CrMoPd8 [P4/m] | r2SCAN (remark: not the ground state) | conventional cell volume (10 atoms) 148.3 Å³ | volume per atom 14.83 Å³